| crystal | symmetry | case | theory | remark | result |
|---|---|---|---|---|---|
| Ti2Ni9Ga | P4/mmm | - | r2SCAN | - | Drude plasma frequency 2.34 eV; v$_{F}$,rms 2.33 ×10⁵ m/s; electrical resistivity times electron MFP 27.5 ×10⁻¹⁶ Ω m²; minimum unscreened plasma frequency 2.16 eV; plasma frequency along the direction where it is highest 2.43 eV; resistivity–mean free path product along the best axis 24.9 ×10⁻¹⁶ Ω m² |
| AgBiTe2 | R-3m | - | r²SCAN+rVV10 | - | pressure derivative of the highest mode frequency 2.6 cm-1/GPa; −∂ln ν/∂ln V for the topmost phonon mode 1.20; minimum phonon Gruneisen parameter with a low-frequency cutoff of 50 cm-1 1.2; B 56 GPa |
| PtS$_{2}$ | R$\bar{3}$m | - | r²SCAN+rVV10 | - | electron mass m* in the basal (ab) plane 0.44 m₀; electron effective mass along c 0.49 m₀ |
| Ge$_{3}$O$_{8}$Sr$_{2}$ | C2/m | point defect O$_{i}$, at the defect's most favorable μ limit | r²SCAN with HSE06 band edges | - | formation energy with the Fermi level at midgap 2.00 eV |
| Ga$_{3}$N$_{8}$Sr$_{8}$ | C2/m | - | r2SCAN | - | magnetization 0.025 T; spin polarization at the Fermi level 49 % |
| Hf$_{2}$Pt$_{4}$Sb$_{4}$Ti | I$\bar{4}$2m | n-type carriers | r²SCAN + spin-orbit coupling | The undoped crystal's own electrons and holes change the coefficient by 10 μV/K or more up to 10¹⁸ per cm³ at 900 K, and the second set's often at heavier doping and lower temperature too. Those values hang on the gap, and on giving electrons and holes the same relaxation time. HSE06 gives these bands a gap of 1.19 eV | Seebeck coefficient (1e+18 cm⁻³ doping, 300 K) -387 uV/K; Seebeck coefficient (1e+19 cm⁻³ doping, 300 K) -200 uV/K; Seebeck coefficient (1e+20 cm⁻³ doping, 300 K) -95 uV/K; Seebeck coefficient (1e+21 cm⁻³ doping, 300 K) -83 uV/K |
| LiSe$_{2}$V | R3m | +1.5% equibiaxial strain in (0001) | LDA | - | m$_{h}$* (harmonic average over directions) 1.147 m₀; strain energy 3.927 meV/atom; mean in-plane stress σ$_{∥}$ (positive = tensile) 2.687 GPa |
| CeSb$_{3}$Se$_{8}$Tl$_{3}$ | R$\bar{3}$m | - | r²SCAN+rVV10 | - | formation energy -0.7 eV atom⁻¹ |
| BrF$_{4}$Tl$_{5}$ | C2/m | - | r²SCAN+rVV10 shifted to the HSE06 gap | - | calculated absorption edge offset above E$_{g}$ 0.30 eV; direct absorption onset at α = 10 μm⁻¹ 3.43 eV; α$_{dir}$(589 nm) 0.00 per μm; ideal solar cell efficiency for a 0.5 μm thick absorber with direct absorption only 6.7 % |
| Ba$_{5}$O$_{21}$Y$_{8}$Zn$_{4}$ | I4/m | - | r2SCAN | - | phonon free energy F$_{ph}$(50 K) 51 meV/atom; phonon free energy F$_{ph}$(100 K) 49 meV/atom; phonon free energy F$_{ph}$(200 K) 38 meV/atom; phonon free energy F$_{ph}$(298 K) 17 meV/atom; phonon free energy F$_{ph}$(600 K) -85 meV/atom; phonon free energy F$_{ph}$(1000 K) -278 meV/atom |
| AuLa$_{4}$Pd$_{12}$ | Im$\bar{3}$m | - | r2SCAN | - | atomic volume 19 Å³ per atom |
| Li4OCl2 | I4/mmm | - | r²SCAN+D3(BJ)-ATM | - | atomic volume 13 Å³ per atom |